Compound & Space group & Theory & Remark & Result \\
\hline
GaSCl & Amm2 & r2SCAN+D3(BJ) & - & unit cell volume 154.8 Å³; number of atoms in the cell 6 \\
YSb & P4/mmm & HSE06 hybrid DFT & doubtful: it relaxed to a cell whose proportions differ from the given one's by over 8% & unit cell volume 53.27 Å³; number of formula units Z 1; volume per atom 26.63 Å³ \\